DFT results

According to r2SCAN, orthorhombic Sc$_{3}$CBi in No. 63 has an imaginary dielectric function ε$_{2}$ (interband only) at 0.5 eV of 16, an imaginary dielectric function ε$_{2}$ (interband only) at 0.75 eV of 19, an imaginary dielectric function ε$_{2}$ (interband only) at 1 eV of 17, an imaginary dielectric function ε$_{2}$ (interband only) at 1.25 eV of 12, an imaginary dielectric function ε$_{2}$ (interband only) at 1.5 eV of 9.5 and an imaginary dielectric function ε$_{2}$ (interband only) at 2 eV of 11.